Computed values

Zr3Ni4Ge4 (Immm); PET-OMat-S (machine-learned potential); conventional cell volume (Z = 2) 335.2 Å³
epsilon-CoSi; LDA; conventional cell volume (Z = 4) 82.25 Å³
Ir4Rh2NiAl7 (#12); PBEsol; conventional cell volume 367.7 Å³; number of atoms in the cell 28
Ru2PtNi (#123); PET-OMat-S (machine-learned potential); conventional cell volume (Z = 1) 54.29 Å³
Na2AlNbO5 (#9); r2SCAN; conventional cell volume (36 atoms) 433.4 Å³
MgCdS2 (Pmc21); HSE06; conventional cell volume 192.4 Å³; number of formula units Z 2
Ca2OS (#166); LAK; conventional cell volume (hexagonal axes) 222.1 Å³; number of atoms in the cell 12
Y4NiSb (#11); r2SCAN; conventional cell volume (12 atoms) 323.9 Å³; volume per atom 26.99 Å³
Li4W2Mn3H18 (Imm2); r2SCAN; conventional cell volume 346.1 Å³; number of atoms in the cell 54
hexagonal La2O3 (#164); PBEsol; conventional cell volume 79.69 Å³; number of atoms in the cell 5
CrB-type YSi (Cmcm); HSE06+D3; conventional cell volume (8 atoms) 164.6 Å³
ZrZn2Al (#225); PBE; conventional cell volume 269.8 Å³; number of atoms in the cell 16; volume per atom 16.86 Å³
Sc3RhGa2AlSn2 (Amm2); r2SCAN; conventional cell volume 349.0 Å³; number of atoms in the cell 18
CdZnS2 (#156); PET-OMat-S+D3(BJ) (machine-learned potential); conventional cell volume 177.9 Å³; number of atoms in the cell 8
Ti3Ir2CoIn2Al (#38); MACE-MPA-0 (machine-learned potential); conventional cell volume (18 atoms) 288.7 Å³
Pd5SnSe2 (#139); BEEF-vdW; conventional cell volume (Z = 2) 312.3 Å³; volume per atom 19.52 Å³
Ba2ZrNbO6 (P4/mmm); SevenNet-l3i5 (machine-learned potential); conventional cell volume (Z = 1) 148.9 Å³
L11 PtCu (#166); HSE06; conventional cell volume (hexagonal axes) 82.28 Å³; number of formula units Z 3
1T-Sc2CCl2 (P-3m1); r2SCAN+rVV10; conventional cell volume (5 atoms) 90.15 Å³; volume per atom 18.03 Å³
CaGe2 (#191); LDA; conventional cell volume 66.14 Å³; number of formula units Z 1
MgZrTiO5 (C2/m); SevenNet-l3i5 (machine-learned potential); conventional cell volume (32 atoms) 410.3 Å³
ullmannite-type IrSbS; r2SCAN+rVV10; conventional cell volume (Z = 4) 222.1 Å³; volume per atom 18.51 Å³
TaRuRhCu (P4mm); PET-OMat-S (machine-learned potential); conventional cell volume 58.01 Å³; number of formula units Z 1; volume per atom 14.50 Å³
LaMoBO6 (P21); r2SCAN+rVV10; conventional cell volume (18 atoms) 286.9 Å³
K4Bi3SbO12 (#148); r2SCAN; conventional cell volume (hexagonal axes, 120 atoms) 2000 Å³
CsCl-type CsAu (#221); optB86b-vdW; conventional cell volume (Z = 1) 75.12 Å³
Li3Y2AsP2 (#160); r2SCANh; conventional cell volume (hexagonal axes) 437.3 Å³; number of formula units Z 3; volume per atom 18.22 Å³
In3Al2As4Bi (R3m); PBE+D3; conventional cell volume (hexagonal axes, Z = 3) 854.3 Å³
Pb5Sn2S7 (P-1); PET-OMat-S (machine-learned potential); conventional cell volume (Z = 1) 370.4 Å³
Pb5Se4Te (#71); PBEsol; conventional cell volume (20 atoms) 586.6 Å³
MgZn2O3 (#20); rigid-ion Morse (force field); conventional cell volume 283.4 Å³; number of formula units Z 4
Li4CuSi (#123); r2SCAN; conventional cell volume (Z = 1) 113.4 Å³; volume per atom 18.90 Å³